Simulation summary

We ran PBEsol on a neutral V(O) center (site 1 of 2) in Rb2Zn3O4 in C2/c, no. 15 (36 atoms per supercell, pure elements as reference) and found that its formation energy E_f is 3.98 eV.
When VNiZn2 in P4mm, no. 99 is calculated with r²SCAN, the ΔHf is -0.14 eV atom⁻¹.
We ran HSE06 on Pr2Dy2Bi2O8BrCl in P4mm (remark: 4f moments left out) and found that its total magnetic moment per atom is 0.00 Bohr magnetons per atom.
When CsCo2SbBr8 in R-3, no. 148 is calculated with r²SCAN+U+rVV10, the hole eff. mass (ab plane) is 8.0 mₑ and the c-axis hole mass mh,c is 5.6 mₑ.
When BaCa3Ni in Pm-3m, no. 221 is calculated with r²SCAN, the ΔHf is -0.01 eV atom⁻¹.
We ran HSEsol on Sn2CGe in P63mc, no. 186 and found that its computed bandgap is 0.00 eV.
We ran r²SCAN+U+rVV10 on CrTi2O6 in P-31m and found that its total magnetic moment per atom is 0.22 Bohr magnetons per atom.
When Co2RhIr2 in P-3m1, no. 164 is calculated with r²SCAN+SOC, the orbital moment of Co for c-axis magnetisation is 0.101 μ_B, the orbital moment of Rh for c-axis magnetisation is 0.005 μ_B and the orbital moment per Rh atom (M ∥ a) is -0.011 μ_B.
When HfNbMn3Fe in P63mc (double counting: fixed, bands: r2scan, kelvin: 600) is calculated with r²SCAN+DMFT at 600 K with a fixed double counting, paramagnetic, the PM-state E_gap (DMFT) is 0.0 eV, the DMFT long-time local moment along one axis in the paramagnetic state, maximum over sites is 0.67 μ_B and the largest single-axis instantaneous local moment from dynamical mean-field theory is 2.15 μ_B.
We ran r²SCAN on LiHfSnS4 in Imma, no. 74 and found that its average Bader volume per Li atom is 3.9 Å^3, its average Bader volume per Hf atom is 12.4 Å^3, its average Bader volume per Sn atom is 17.1 Å^3 and its average Bader volume per S atom is 30.5 Å^3.
We ran r²SCAN on Zr2PdGa3 in P63/mmc, no. 194 and found that its ρλ figure of merit along the worst transport axis is 26.1 ×10⁻¹⁶ Ω m² and its transport spin polarization is -17 %.
We ran r²SCAN on Ta2Ru in I4/mmm, no. 139 and found that its crystal density is 15.5 g/cm3.
We ran r²SCAN with HSE06 band edges on a substitutional neodymium impurity at the gold site in Au₂O₃ in Fdd2 and found that its PL FWHM (300 K, electron capture, initial charge +1) is 0.27 eV.
When R-3 MgTiO3(10-14) on I-42d CuBSe2(110) is calculated with r²SCAN+rVV10, the work of interfacial separation is 0.876 J/m², the shortest interatomic distance across the interface is 1.35 Å and the potential step due to the interface dipole is -0.388 eV.
We ran r²SCAN+rVV10 on SiO0.494N1.004 glass (remark: a learned potential made the glass; this method failed its lab check; its conductivities tend to be low) and found that its κAF at 600 K is 1.58 W/mK.
We ran r²SCAN+SOC on electrons in Ba(OH)I in Pnma and found that its thermopower at 600 K for a doping level of 1e+18 cm⁻³ is -575 uV/K, its thermopower at 600 K for a doping level of 1e+19 cm⁻³ is -378 uV/K, its thermopower at 600 K for a doping level of 1e+20 cm⁻³ is -194 uV/K and its thermopower at 600 K for a doping level of 1e+21 cm⁻³ is -74 uV/K.
We ran r²SCAN+rVV10 with HSE06 band edges on Pm on Pb's site in beta-PbO in Pbcm (remark: 4f levels left out) and found that its (+1/0) thermodynamic transition level above the valence band edge is 2.95 eV and its (+1/0) thermodynamic transition level below the conduction band edge is 0.00 eV.
When KCrSeS in R3m is calculated with r²SCAN, the E_above_hull is 7 meV per atom, the cohesive energy of the solid is 3.64 eV atom⁻¹ and the crystal density is 3.83 g/cm3.
We ran r²SCAN on bradleyite (Na3Mg(CO3)(PO4)) and found that its ε∞ is 2.34, its phonon contribution to the static permittivity is 4.10, its RI is 1.53, its n_max − n_min is 0.065, its below-gap reflectance is 0.044 and its high-frequency polarizability α∞ is 11.0 Å³ per formula unit. When it is measured, the refractive index is 1.546 (bradleyite, single crystal, at 589 nm).
When Rb2Sb4O11 in C2/m, no. 12 is calculated with r²SCAN, the Bader partial charge averaged over Rb sites is 0.90 e, the Bader partial charge averaged over Sb sites is 3.08 e and the Bader partial charge averaged over O sites is -1.28 e.
We ran r²SCAN+rVV10 on Fd-3m NdMg2(111) on P6/mmm CoSn(0001) and found that its work of interfacial separation is 2.92 J/m², its shortest interatomic distance across the interface is 2.38 Å and its ΔΦ (film relative to the substrate) is -1.46 eV.
When P-43m Cu3NbS4(110) on Fd-3m La2Hf2O7(110) is calculated with r²SCAN+rVV10 with HSE06 band edges, the VBO (film relative to the substrate) is 2.23 eV and the CBO (film relative to the substrate) is -1.10 eV.
We ran HSE06 on Fe on Hf's site in amorphous HfSiO4 (remark: this method missed its lab check; a learned potential made the glass; only 2 of 6 sites gave a value) and found that its spread (1σ) across sites of the vertical defect level above Ev for charge -2 to -3 is 0.11 eV.
When a Zn(Cu) center in MgCuAs in P4/nmm, no. 129 is calculated with r²SCAN with HSE06 band edges (remark: further charges may be stable), the (+1/0) thermodynamic transition level above the valence band edge is 0.22 eV and the (+1/0) thermodynamic transition level below the conduction band edge is 0.01 eV.